DFT results

* SrInSn4 in F-43m: DFT-r2SCAN absorption of a small sphere in water (400 to 700 nm) 10 μm²/μm³, absorption of a small sphere in water (700 to 1350 nm) 2.1 μm²/μm³
* Y4Ir3Au in P4/mmm: vdW-DF (remark: doubtful: it includes the strain energy of another functional's geometry) energy of formation -0.95 eV/atom
* cesium thallium tungsten sulfide (CsTlWS₄) in P2₁/m: r2SCAN+rVV10 electron density of states mass 1.8 m_e, effective density of conduction states at 300 K 6.2e+19 per cm³, distance to the next conduction band 0.12 eV, hole mass 1.4 m_e, hole density of states mass 3.0 m_e, effective density of valence states at 300 K 1.3e+20 per cm³
* magnesium zinc fluoride (Mg₂ZnF₆) in P3̄m1: DFT-r2SCAN mean phonon frequency (Mg) 349 cm-1, mean phonon frequency (Zn) 182 cm-1, mean phonon frequency (F) 311 cm-1